We ran PBE on Lu4 O12 Ti3 (R-3) and found that its conventional cell volume (hexagonal axes) is 649.3 Å³ and its number of formula units Z is 3.

When Li2 S4 Sn1 Sr1 (I-42m) is calculated with r2SCAN+rVV10, the unit cell volume is 352.5 Å³, the number of atoms in the cell is 16 and the volume per atom is 22.03 Å³.

When O5 Si1 Sn1 Zn1 (C2/c) is calculated with r2SCAN, the volume of the conventional unit cell is 397.6 Å³, the number of formula units Z is 4 and the volume per atom is 12.43 Å³.

When In2 La2 Pd1 (C2/m) is calculated with PBEsol, the unit cell volume (20 atoms) is 556.5 Å³.

We ran MACE-MPA-0 (machine-learned potential) on BaLaAsSe (R3m) and found that its volume of the conventional unit cell (hexagonal axes, Z = 3) is 400.3 Å³.

We ran PET-OMat-S (machine-learned potential) on Ga2 La1 N3 (P-3m1) and found that its conventional cell volume is 74.69 Å³ and its number of atoms in the cell is 6.

We ran r2SCAN on Co5 Mg1 Y12 (Immm) and found that its cell volume is 910.4 Å³ and its number of formula units Z is 2.

When MoRh6Sn (P4/mmm) is calculated with PET-OMAD-S (machine-learned potential), the unit cell volume (8 atoms) is 114.2 Å³ and the volume per atom is 14.28 Å³.

When Co1 F6 Ir1 (P-3) is calculated with PET-OMat-S (machine-learned potential), the volume of the unit cell (24 atoms) is 312.6 Å³.

When Ag3 Sb2 Sc1 (R-3m) is calculated with r2SCAN+rVV10, the cell volume (hexagonal axes, Z = 3) is 421.0 Å³.

We ran r2SCAN on B2 Be2 Mn1 (Immm) and found that its volume of the unit cell is 79.80 Å³, its number of atoms in the cell is 10 and its volume per atom is 7.980 Å³.

We ran r2SCAN on Ir8 Ni1 (I4/mmm) and found that its volume of the unit cell (Z = 2) is 251.3 Å³.